Calculated properties

Compound, Space group, System, Functional, Remark, Seebeck coefficient at 900 K (doping 1e+18 per cm³) [μV/K], Seebeck coefficient at 900 K (doping 1e+19 per cm³) [μV/K], Seebeck coefficient at 900 K (doping 1e+20 per cm³) [μV/K], Seebeck coefficient at 900 K (doping 1e+21 per cm³) [μV/K]
C₄H₁₂CaO₁₀, "P1̄, No. 2", holes in the valence band, HSE06+SOC, "The holes are so heavy that they may hop rather than move in bands, which the calculation assumes", 756, 557, 358, 154
InAlO₃, "Pnma, No. 62", holes in the valence band, r²SCAN+SOC, -, 881, 683, 485, 288